Simulation summary

We ran r2SCAN on Ca5CAs2 in P21 and found that its largest atomic magnetic moment is 0.09 μB and its saturation magnetisation μ_0M_s is 0.00 T. When AgIrO3 in Fd-3m is calculated with r2SCAN, the largest atomic magnetic moment is 0.51 μB, the saturation magnetisation μ_0M_s is 0.00 T, the magnitude of the spin polarisation P at the Fermi energy is 0.00 % and the magnetic energy difference ΔE = E_other − E_FM (lowest-energy other order) is -9 meV per magnetic atom. When C1 N7 Nb1 Ti6 V1 in R3m is calculated with r2SCAN, the largest atomic magnetic moment is 0.75 μB, the saturation magnetisation μ_0M_s is 0.00 T, the magnitude of the spin polarisation P at the Fermi energy is 0.00 % and the magnetic energy difference ΔE = E_other − E_FM (lowest-energy other order) is -28.6 meV per magnetic atom. When Mn₉Co₁₆Si₇ (manganese cobalt silicide) in Fm3̄m is calculated with r2SCAN, the largest atomic magnetic moment is 3.26 μB, the saturation magnetisation μ_0M_s is 1.43 T, the magnitude of the spin polarisation P at the Fermi energy is 100 % and the magnetic energy difference ΔE = E_other − E_FM (lowest-energy other order) is 49 meV per magnetic atom.